DFT results

Calculations on the (010) surface of NiTi (Pnma) (6.1 Å film) with DFT-PBEsol yield a density of states within about 0.2 eV of the Fermi level of 1.296 states/eV per atom. Calculations on lutetium scandate (LuScO₃) (P2₁/m, no. 11) with PET-OMat-S (machine-learned potential) yield a volume of 12.2 Å³ per atom.